First-principles data

Within r2SCAN+rVV10, Fd-3m ZnGa2O4(110) on Fm-3m GeTe(110), fit 2 is found to have a work of separation of 0.954 J/m², a shortest distance across of 1.86 Å and an interface dipole of 0.0810 eV.
Electrons in Ba2SrIn2As4 (space group C2/m) was studied in HSE06 + SOC, where its Seebeck coefficient at 900 K (doping 1e+18 per cm³) equals -359 μV/K, its Seebeck coefficient at 900 K (doping 1e+19 per cm³) equals -398 μV/K, its Seebeck coefficient at 900 K (doping 1e+20 per cm³) equals -216 μV/K and its Seebeck coefficient at 900 K (doping 1e+21 per cm³) equals -48 μV/K.
Within r2SCAN+rVV10, RbTbCdBr6 (space group P-31c) (remark: 4f levels left out) is found to have a theoretical band gap of 3.98 eV.
NaLu2NbO6 (space group #146) (R3 order with 100% unlike pairs) was studied in B3PW91, where its theoretical band gap equals 5.81 eV.
Within r2SCAN+rVV10 with HSE06 band edges, a ZnFe2O4 (110)/Mg2GeO4 (110) junction is found to have a valence offset (film less substrate) of 1.66 eV and a conduction offset (film less substrate) of -0.705 eV.
Within r2SCAN+rVV10, the Au (111)/1L Bi2Se3 junction is found to have a unrelaxed work of separation of 0.611 J/m², a spacing of 2.75 Å, a work function of the contact of 5.38 eV and a change of vacuum level on adding the sheet of -0.565 eV.
Ba3(BH4)3(BO3) (space group #36) was studied in r²SCAN, where its electron effective mass equals 0.81 m_e.
SrYMg2 (space group #123) was studied in r²SCAN, where its volume equals 31.9 Å³/atom.
Within r2SCAN + SOC, electrons in InP3 (space group R-3m) (remark: The undoped crystal's own electrons and holes change the coefficient by 10 μV/K or more up to 10²⁰ per cm³ at 300 K, up to 10²⁰ at 600 K and up to 10²⁰ at 900 K, and the second set's often at heavier doping and lower temperature too. Those values, of which some even have their sign reversed, hang on the overlap, and on giving electrons and holes the same relaxation time. r2SCAN can close a real gap. HSE06 gives these bands no gap) is found to have a Seebeck coefficient at 600 K (doping 1e+18 per cm³) of 23 μV/K, a Seebeck coefficient at 600 K (doping 1e+19 per cm³) of 22 μV/K, a Seebeck coefficient at 600 K (doping 1e+20 per cm³) of 18 μV/K and a Seebeck coefficient at 600 K (doping 1e+21 per cm³) of -21 μV/K.
RhTe6Br3 (space group #167) was studied in HSE06+D3, where its theoretical band gap equals 1.68 eV.
Within r²SCAN, CaCu3Ga2Sb2O12 (space group Pn-3) (at 600 K) is found to have a median free path (heat carriers) of 25 nm, a median speed (heat carriers) of 3.8 km/s and a median lifetime (heat carriers) of 4.9 ps.
Within r²SCAN, MgIn2GeN4 (space group #7) is found to have a shear modulus of 73 GPa and a Young's modulus of 188 GPa.
YPd4Si2 (space group P42/mnm) was studied in r²SCAN, where its states at the Fermi level equals 0.45 per eV per atom.
Ni3Rh2Pt4 (space group #12) was studied in r2SCAN + SOC, where its magnetic anisotropy constant equals 2.57 MJ/m³, its magnetic anisotropy energy equals 0.39 meV per magnetic atom, its magnetic anisotropy field equals 11 T, its magnetic hardness parameter equals 3.20, its bound on the energy product equals 63 kJ/m³ and its spin magnetisation equals 0.56 T.
Within HSE06, the LaPtAuSi2(100) surface (space group #129) (10.8 Å film) (remark: doubtful: it includes the strain energy of another functional's geometry) is found to have a surface energy of 1.40 J/m2.
Ga2TiO5 (space group #15) was studied in r²SCAN, where its theoretical least direct gap equals 3.00 eV.
Be3ZnTe3S (space group #44) (Cm order with 42% unlike pairs) was studied in PET-OMAD-S+D3(BJ) (machine-learned potential), where its shear modulus (Hill average) equals 36.85 GPa, its Young's modulus (Hill average) equals 93.38 GPa, its highest zone-centre vibration of the computed cell equals 541.2 cm⁻¹, its energy relative to the R3m order equals 6.868 meV/atom, its Poisson's ratio (Hill average) equals 0.267 and its longitudinal speed of sound in a polycrystal equals 4.766 km/s.
Within HSE06, the NaSm3SiS7(10-10) surface (space group #173) (outermost layer half a layer of Na, subsurface S, from the bulk band edges) (remark: 4f levels left out) is found to have a surface ionization energy of 4.57 eV.
Sr4LaFe4CrO15 (space group #8) was studied in HSE06, where its theoretical band gap equals 1.26 eV.
Rb2Pb2Ge2O7 (space group #164) was studied in r²SCAN, where its field gradient Vzz (Rb) equals 1.75 ×10²¹ V/m², its field gradient's asymmetry (Rb) equals 0.00, its quadrupole coupling size (Rb) equals 5.66 MHz, its highest NQR line (Rb) equals 2.83 MHz, its field gradient Vzz (Pb) equals -36.4 ×10²¹ V/m² and its field gradient's asymmetry (Pb) equals 0.00.
C14H15BrN2O2 (space group #5) was studied in HSE06, where its theoretical least direct gap equals 3.90 eV and its theoretical band gap with spin-orbit coupling equals 3.87 eV.
MgSnP2 (space group I-42d) was studied in r²SCAN, where its largest shear thickness coupling k2 equals 0.4 %, its largest clamped film e31f equals 0.12 C/m² and its largest harvesting figure equals 0.2 GPa.
Within r2SCAN+rVV10, Cs2CuAuCl6 (space group #139) is found to have a nearest neighbours (Cu–Cl) of 2.17 Å, a nearest neighbours (Au–Cl) of 2.36 Å and a nearest neighbours (Cs–Cl) of 3.59 Å.
Fe4PdAl5 (space group #123) was studied in PBEsol+DMFT, where its theoretical band gap equals 0.00 eV.